DFT results

- Zr3Mn2Au [P4/mmm], (110) surface, 6.7 Å film: PBEsol+DMFT electronic specific heat coefficient Cel/T 70.20 mJ/(mol K²)
- TiTa [P4/nmm], (001)-oriented surface, 6.4 Å film: PBEsol+DMFT electronic specific heat coefficient Cel/T 5.350 mJ/(mol K²)